## orthorhombic Co5Ni3B4 in Amm2
optPBE-vdW results
remark: other calculations of this phase find no net moment
magnetic moment: 3.86 μB/formula unit

## hexagonal CsErTe2 in P6_3/mmc
HSEsol results
remark: 4f moments left out
total spin moment: 0.00 μB per formula unit

## rhombohedral NaNdS2 in R-3m
r2SCAN+rVV10 results
remark: 4f moments left out
total magnetic moment per formula unit: 0.00 μB

## MnZnTe2 in P-4m2
r2SCAN+rVV10 results
total moment μ_tot: 0.00 μB per formula unit

## hexagonal LiAgGa in P6_3/mmc
r2SCAN results
net magnetic moment per f.u.: 0.00 Bohr magnetons

## hexagonal Ti2Cr2AlN3 in P6_3mc
optB88-vdW results
remark: another spin order may be lower
total magnetic moment per formula unit: 3.66 μB

## orthorhombic CsSnI3 in Pnma
r2SCAN+rVV10 results
total moment μ_tot: 0.00 μB per formula unit

## monoclinic KCl3 in P2_1
r2SCAN+rVV10 results
magnetic moment per formula unit: 0.00 μB